{"formula": "NiIn2Sb3", "sg": "#143", "xc": "r2SCAN+rVV10", "volume [Å³ per atom]": 28.4}
{"formula": "Ca2Au3Al4Si2", "sg": "#65", "xc": "DFT (r2SCAN)", "volume [Å³ per atom]": 19.5}